Calculated properties

A chemically disordered alloy of Ta<sub>x</sub>Nb<sub>1−x</sub>N (x = 0.233) (space group P-6m2, hexagonal) was studied in r²SCAN, where its mixing energy equals -2.1 meV/atom, its interaction parameter Ω equals -0.023 eV per shared site, its density equals 9.76 g/cm3 and its relative volume of mixing ΔV<sub>mix</sub>/V<sub>Vegard</sub> equals 0.0 %.

A chemically disordered alloy of BN<sub>1−x</sub>P<sub>x</sub> (x = 0.054) (space group P6<sub>3</sub>/mmc, hexagonal) was studied in r²SCAN+rVV10 (remark: The cell didn't keep the structure that is given, since its atoms moved up to 1.3 Å from their sites, the atoms of one kind of site moved 0.44 Å together and it was strained by 11%, so its values are those of a distorted form), where its mixing energy equals 61.0 meV/atom, its interaction parameter Ω equals 2.408 eV per shared site, its density equals 2.16 g/cm3 and its relative volume of mixing ΔV<sub>mix</sub>/V<sub>Vegard</sub> equals 9.7 %.

A chemically disordered alloy of AgAl<sub>x</sub>Ga<sub>1−x</sub>Se<sub>2</sub> (x = 0.75) (space group I-42d, tetragonal) was studied in r²SCAN, where its mixing energy equals 0.6 meV/atom, its interaction parameter Ω equals 0.013 eV per shared site, its density equals 5.11 g/cm3 and its relative volume of mixing ΔV<sub>mix</sub>/V<sub>Vegard</sub> equals 0.0 %.

Within r²SCAN, a chemically disordered alloy of Zn<sub>x</sub>Mg<sub>1−x</sub>TiO<sub>3</sub> (x = 0.25) (space group R-3, rhombohedral) is found to have a mixing energy of -0.7 meV/atom, an interaction parameter Ω of -0.020 eV per shared site, a density of 4.23 g/cm3 and a relative volume of mixing ΔV<sub>mix</sub>/V<sub>Vegard</sub> of 0.0 %.

A chemically disordered alloy of Cd<sub>x</sub>Sn<sub>1−x</sub>S (x = 0.938) (space group P6<sub>3</sub>mc, hexagonal) was studied in r²SCAN+rVV10, where its mixing energy equals 14.5 meV/atom, its interaction parameter Ω equals 0.494 eV per shared site, its density equals 4.75 g/cm3 and its relative volume of mixing ΔV<sub>mix</sub>/V<sub>Vegard</sub> equals -0.3 %.

A random alloy of Cu3Sb0.375As0.625S4 (space group I-42m) was studied in r²SCAN, where its mixing energy equals 2.4 meV/atom, its interaction parameter Ω equals 0.081 eV per shared site, its density equals 4.59 g/cm3 and its relative volume of mixing ΔV<sub>mix</sub>/V<sub>Vegard</sub> equals 0.0 %.

Within r²SCAN, a chemically disordered alloy of Sn<sub>x</sub>Ti<sub>1−x</sub>O<sub>2</sub> (x = 0.238) (space group P4<sub>2</sub>/mnm, tetragonal) is found to have a mixing energy of 19.4 meV/atom, an interaction parameter Ω of 0.321 eV per shared site, a density of 4.94 g/cm3 and a relative volume of mixing ΔV<sub>mix</sub>/V<sub>Vegard</sub> of 0.5 %.

Within r²SCAN, a chemically disordered alloy of Pd<sub>1−x</sub>Ag<sub>x</sub> (x = 0.746) (space group Fm-3m, cubic) is found to have a mixing energy of -60.0 meV/atom, an interaction parameter Ω of -0.317 eV per shared site, a spin magnetisation per atom of 0.00 μB per atom, a density of 10.76 g/cm3 and a relative volume of mixing ΔV<sub>mix</sub>/V<sub>Vegard</sub> of -0.6 %.

A chemically disordered alloy of B<sub>x</sub>Ga<sub>1−x</sub>N (x = 0.75) (space group P6<sub>3</sub>/mmc, hexagonal) was studied in r²SCAN+rVV10 (remark: The cell didn't keep the structure that is given, since its atoms moved up to 1.3 Å from their sites, so its values are those of a distorted form), where its mixing energy equals 191.5 meV/atom, its interaction parameter Ω equals 2.042 eV per shared site, its density equals 3.28 g/cm3 and its relative volume of mixing ΔV<sub>mix</sub>/V<sub>Vegard</sub> equals 4.5 %.

Within r²SCAN+rVV10, a chemically disordered alloy of Sn<sub>x</sub>Ba<sub>1−x</sub>Te (x = 0.486) (space group Fm-3m, cubic) is found to have a mixing energy of 59.3 meV/atom, an interaction parameter Ω of 0.475 eV per shared site, a density of 5.56 g/cm3 and a relative volume of mixing ΔV<sub>mix</sub>/V<sub>Vegard</sub> of 2.5 %.